{"formula": "trigonal WNbCSi", "sg": "#156", "xc": "PET-MAD-S 1.6 (machine-learned potential)", "formation energy from the elements [eV per atom]": -0.29}